At the r2SCAN with HSE06 band edges level, a vacancy on the aluminum sublattice in ordered Ga<sub>0.2</sub>Al<sub>0.8</sub>P (space group Imm2, orthorhombic) (site 4d at 0 0.4 0, in the growth that favours it most) (remark: further charges may be stable) shows a defect formation energy E^f for a mid-gap Fermi level of 3.59 eV.
At the r2SCAN with HSE06 band edges level, a nitrogen-on-selenium substitution in stannite Cu<sub>2</sub>ZnGeSe<sub>4</sub> (space group I-42m, tetragonal) (in the growth that favours it most) (remark: further charges may be stable) shows a defect formation energy E^f for a mid-gap Fermi level of 2.53 eV.
At the r2SCAN with HSE06 band edges level, a lithium-on-strontium substitution in Sr<sub>2</sub>Zn<sub>2</sub>O<sub>2</sub>SeS (space group P3m1, trigonal) (site 1b at 1/3 2/3 0.49, in the growth that favours it most) (remark: further charges may be stable) shows a defect formation energy E^f for a mid-gap Fermi level of 1.02 eV.
At the r2SCAN with HSE06 band edges level, a carbon-on-germanium substitution in ordered Ge<sub>0.125</sub>Si<sub>0.875</sub> (space group P-43m, cubic) (in the growth that favours it most) shows a defect formation energy E^f for a mid-gap Fermi level of 2.04 eV.